Computed values

r2SCAN meta-GGA run on YGaO3 [C2/c, monoclinic] finished: elastic stiffness C44 = 57.4 GPa, elastic stiffness C55 = 56.9 GPa, elastic stiffness C66 = 59.6 GPa, elastic stiffness C15 = -0.8 GPa, elastic stiffness C25 = -8.1 GPa, elastic stiffness C35 = 1.1 GPa
rev-vdW-DF2 run on Li3GaGe2 [Cmcm, orthorhombic] finished: cell volume per atom = 16.7 Å3/atom